Computed values

At the r²SCAN level, La3Cu4Si4 [Immm] shows a mean interband ε2 from 800 to 2500 nm of 28.